DFT results

## AlBAs2 (P-4m2)
PET-MAD-S 1.6 (machine-learned potential) results
unit cell volume: 144.3 Å³
number of formula units Z: 2